First-principles data

## lithium lead uranium bromide (Li2PbUBr8) (space group P-1)
r2SCAN+U results
N_V (300 K): 4.4e+19 cm^-3
VB1–VB2 splitting in the spin channel of the VBM: 0.11 eV
energy distance to the opposite-spin VBM: 0.21 eV

## CoAl4B2O10 (space group P21/c)
r2SCAN+U results
N_V (300 K): 5.5e+20 cm^-3
VB1–VB2 splitting in the spin channel of the VBM: 0.00 eV
energy distance to the opposite-spin VBM: 0.27 eV

## zinc manganese chromium sulfide (ZnMnCr4S8) (space group F-43m)
r2SCAN results
N_V (300 K): 3.3e+19 cm^-3
VB1–VB2 splitting in the spin channel of the VBM: 0.00 eV
energy distance to the opposite-spin VBM: 0.36 eV

## neodymium uranium sulfide (Nd2US5) (space group Pnma)
r2SCAN results
N_V (300 K): 9.6e+19 cm^-3
VB1–VB2 splitting in the spin channel of the VBM: 0.00 eV
energy distance to the opposite-spin VBM: 1.09 eV